Calculated properties

| Compound | Symmetry | Functional | Volume [Å³ per atom] |
|---|---|---|---|
| Ni₃RuCo₄Si₃Ge | No. 6 | DFT-PBEsol | 11.0 |